Calculated properties

Crystal  Method  Remark  Result
film of R3c ZnSnO3(11-20) on Pm-3m SrTiO3(110)  r²SCAN+rVV10 with HSE06 band edges  -  valence band offset of ZnSnO3 with respect to SrTiO3 -0.166 eV; conduction band offset of ZnSnO3 with respect to SrTiO3 -0.356 eV
film of I-42d CuAlSe2(101) on C2/c Y2MoO6(110)  r²SCAN+rVV10 with HSE06 band edges  -  valence band offset of CuAlSe2 with respect to Y2MoO6 2.21 eV; conduction band offset of CuAlSe2 with respect to Y2MoO6 1.19 eV
film of I-42d MgGeP2(110) on I-42d MgGeAs2(110)  r²SCAN+rVV10  not checked against measurements  valence band offset of MgGeP2 with respect to MgGeAs2 -0.45 eV; conduction band offset of MgGeP2 with respect to MgGeAs2 0.02 eV
film of P63/mmc WSe2(0001) on I41/a NbO2(100)  r²SCAN+rVV10 with HSE06 band edges  -  valence band offset of WSe2 with respect to NbO2 0.06 eV; conduction band offset of WSe2 with respect to NbO2 -0.04 eV